DFT results

According to PBEsol, CuV<sub>2</sub>O<sub>6</sub> (Amm2, No. 38) (remark: another spin order may be lower) has a net magnetic moment of 1.00 μB/formula unit. According to LDA, CoPd<sub>2</sub>Ni (P4/mmm, No. 123) has a total magnetic moment per formula unit of 3.21 μ_B. According to r2SCAN+rVV10, hexagonal GaTe (P63/mmc) has a total spin moment of 0.00 μB/formula unit. According to r2SCAN, NaGeTe<sub>2</sub> (P2/m, No. 10) has a total magnetic moment of 0.00 μB per formula unit.